RuSr on amorphous SiO2 / DFT (r2SCAN) (remark: a learned potential made the glass) / effective work function: 2.994 eV / work function of the parted electrode: 2.468 eV
GeSbSe (space group C2/m) / rev-vdW-DF2 / density: 5.34 g/cm³ / energy above competing phases: 110 meV/atom / states at Fermi level: 0.05 per eV per atom
C3 Na1 Y1 (space group Pmmn) / DFT (r2SCAN) / density: 3.00 g/cm³ / energy above competing phases: 150 meV/atom / cohesive energy: 5.71 eV/atom / states at Fermi level: 0.07 per eV per atom
Li1 Pd2 S3 (space group R3̄m) / r2SCAN+rVV10 shifted to the HSE06 gap / calculated onset above band gap: 0.01 eV / onset of direct absorption at 10 per μm: 1.87 eV / direct absorption at 589 nm: 21 per μm / efficiency of an ideal solar cell 0.5 μm thick by direct absorption: 32.4 %
Er1 In1 Pd1 (space group P6̄2m) / DFT (r2SCAN) / plasma energy: 3.9 eV / root mean square Fermi speed: 0.39 ×10⁶ m/s / states of both spins at Fermi level: 0.81 per eV per atom / electron phonon coupling lambda: 0.69 / transport electron phonon coupling: 0.70 / phonon energy below which half of the transport coupling lies: 10 meV
In1 Mn1 Pt6 (space group P4/mmm) / DFT (r2SCAN) / elastic constant (C11): 292 GPa / elastic constant (C12): 188 GPa / elastic constant (C13): 187 GPa / elastic constant (C33): 289 GPa / elastic constant (C44): 85.3 GPa / elastic constant (C66): 92.8 GPa
CuAl2-type dichromium boride / RPA@r2SCAN / formation energy: -0.38 eV per atom
Ir3 Zr5 (space group P6₃/mcm) / DFT (r2SCAN) / shear modulus: 51 GPa / Young's modulus: 138 GPa
AgBiS₂ (silver bismuth disulfide) (space group C2/c) / r2SCAN shifted to the HSE06 gap / calculated onset above band gap: 0.22 eV / onset of direct absorption at 10 per μm: 2.39 eV / direct absorption at 589 nm: 2.2 per μm / efficiency of an ideal solar cell 0.5 μm thick by direct absorption: 20.4 %
Mg4 Se1 Te3 (space group Pmn2₁), gap: G0W0, wavelength: 589, thickness: 30 / r2SCAN with independent particles and G0W0's gap, at 589 nm / refractive index at 589 nm, if that lies below the direct gap: 2.21 / birefringence at 589 nm, if that lies below the direct gap: 0.020
BaZn2P2 (space group P-3m1) / DFT (r2SCAN) / calculated band gap: 0.87 eV
B1 Co1 Ni2 O5 (space group Pbam) / r2SCAN+U / energy above hull: 0.0 meV/atom / density: 5.51 g/cm³
C₆H₁₀Cl₂N₂ (space group C2/c) / r2SCAN+rVV10 / mean electron effective mass: 6.30 electron masses
Ag2 K1 P1 S4 (space group I4̄2m) / DFT (r2SCAN) / rms displacement along one axis at 0 K (K): 0.066 Å / rms displacement along one axis at 0 K (Ag): 0.058 Å / rms displacement along one axis at 0 K (P): 0.048 Å / rms displacement along one axis at 0 K (S): 0.058 Å
Ca1 Hf1 Sb1 (space group P4/nmm) / r2SCAN+rVV10 / states at the Fermi level: 0.29 per eV per atom
Ba1 C1 Ga2 Ru2 (space group P4/mmm) / DFT (r2SCAN) / absorption of a small sphere in water (400 to 700 nm): 16 μm²/μm³ / absorption of a small sphere in water (700 to 1350 nm): 5.6 μm²/μm³